First-principles data

| Compound | Method | Remark | Result |
|---|---|---|---|
| hexagonal MoS₂(0001)/hexagonal WS₂(0001) junction, coincidence cell 2 | r2SCAN+rVV10 with HSE06 band edges | - | Ev(MoS₂) - Ev(WS₂) -0.241 eV; Ec(MoS₂) - Ec(WS₂) -0.299 eV |
| F-43m GaP(100) on P-43m Cu3NbS4(100), fit 2 | r2SCAN+rVV10 with HSE06 band edges | - | Ev(GaP) - Ev(Cu₃NbS₄) 1.42 eV; Ec(GaP) - Ec(Cu₃NbS₄) 1.05 eV |
| hexagonal CuAlO₂(10-10)/rhombohedral RbLaS₂(0001) junction | r2SCAN+rVV10 with HSE06 band edges | - | Ev(CuAlO₂) - Ev(RbLaS₂) -2.78 eV; Ec(CuAlO₂) - Ec(RbLaS₂) -2.71 eV |
| hexagonal MoSe₂(0001)/rhombohedral MoS₂(0001) junction | r2SCAN+rVV10 with HSE06 band edges | - | Ev(MoSe₂) - Ev(MoS₂) 0.42 eV; Ec(MoSe₂) - Ec(MoS₂) 0.41 eV |
| orthorhombic Ca₂Ge(100)/hexagonal MoSe₂(0001) junction | r2SCAN+rVV10 with HSE06 band edges | - | Ev(Ca₂Ge) - Ev(MoSe₂) 1.24 eV; Ec(Ca₂Ge) - Ec(MoSe₂) 0.529 eV |
| tetragonal AlInP₂(100) [zincblende (110)]/rhombohedral LaCuO₂(01-12) junction | r2SCAN+rVV10 with HSE06 band edges | - | Ev(AlInP₂) - Ev(LaCuO₂) 0.576 eV; Ec(AlInP₂) - Ec(LaCuO₂) -1.05 eV |
| hexagonal Na₃P(0001)/rhombohedral ZnTiO₃(0001) junction | r2SCAN+rVV10 with HSE06 band edges | - | Ev(Na₃P) - Ev(ZnTiO₃) 2.26 eV; Ec(Na₃P) - Ec(ZnTiO₃) -1.35 eV |
| rhombohedral BaSiF₆(10-10)/cubic NaF(100) junction | r2SCAN+rVV10 with HSE06 band edges | - | Ev(BaSiF₆) - Ev(NaF) -1.40 eV; Ec(BaSiF₆) - Ec(NaF) 0.0755 eV |
| tetragonal Ag₂BaGeS₄(001)/cubic Xe(100) junction | r2SCAN+rVV10 with HSE06 band edges | - | Ev(Ag₂BaGeS₄) - Ev(Xe) 2.76 eV; Ec(Ag₂BaGeS₄) - Ec(Xe) -2.58 eV |
| cubic GaP(110)/monoclinic HfSe₃(001) junction | r2SCAN+rVV10 with HSE06 band edges | - | Ev(GaP) - Ev(HfSe₃) 0.58 eV; Ec(GaP) - Ec(HfSe₃) 1.96 eV |
| hexagonal WS₂(0001)/orthorhombic Cu₂HgSiSe₄(110) junction | r2SCAN+rVV10 with HSE06 band edges | - | Ev(WS₂) - Ev(Cu₂HgSiSe₄) 0.00224 eV; Ec(WS₂) - Ec(Cu₂HgSiSe₄) 0.466 eV |
| P42/nmc HfO2(101) on I-42d CuAlS2(101), fit 3 | r2SCAN+rVV10 with HSE06 band edges | - | Ev(HfO₂) - Ev(CuAlS₂) -3.14 eV; Ec(HfO₂) - Ec(CuAlS₂) 0.0304 eV |
| cubic MgAl₂O₄(110)/cubic SrTiO₃(110) junction | r2SCAN+rVV10 with HSE06 band edges | - | Ev(MgAl₂O₄) - Ev(SrTiO₃) -0.44 eV; Ec(MgAl₂O₄) - Ec(SrTiO₃) 3.50 eV |
| Pm-3m CsPbBr3(100) on P63/mmc AgAlO2(10-10) | r2SCAN+rVV10 with HSE06 band edges | - | Ev(CsPbBr₃) - Ev(AgAlO₂) 1.30 eV; Ec(CsPbBr₃) - Ec(AgAlO₂) -0.552 eV |
| cubic CdS(110)/tetragonal InGaP₂(100) [zincblende (110)] junction | r2SCAN+rVV10 with HSE06 band edges | - | Ev(CdS) - Ev(InGaP₂) -1.02 eV; Ec(CdS) - Ec(InGaP₂) -0.694 eV |
| Ia-3 Ho2O3(110) on R-3c LaAlO3(11-20) | r2SCAN+rVV10 with HSE06 band edges | 4f levels left out | Ev(Ho₂O₃) - Ev(LaAlO₃) 0.20 eV; Ec(Ho₂O₃) - Ec(LaAlO₃) 0.49 eV |